Simulation summary

r2SCAN gives PtTe2Br6 [P-1] an electric field gradient V_zz at the Br site of 67.79 10²¹ V/m², a Br quadrupolar asymmetry parameter η_Q of 0.07, a nuclear quadrupole resonance frequency of ⁷⁹Br of 253.2 MHz and a ⁷⁹Br NQCC of 506.0 MHz. r2SCAN+rVV10 predicts that matlockite-type BiOBr has an electric field gradient V_zz at the Br site of -5.19 10²¹ V/m², a Br quadrupolar asymmetry parameter η_Q of 0.00, a nuclear quadrupole resonance frequency of ⁷⁹Br of 19.4 MHz and a ⁷⁹Br NQCC of 38.70 MHz. r2SCAN+rVV10 predicts that Bi3Se4Br [C2/m] has an electric field gradient V_zz at the Br site of -8.39 10²¹ V/m², a Br quadrupolar asymmetry parameter η_Q of 0.48, a nuclear quadrupole resonance frequency of ⁷⁹Br of 32.5 MHz and a ⁷⁹Br NQCC of 62.60 MHz.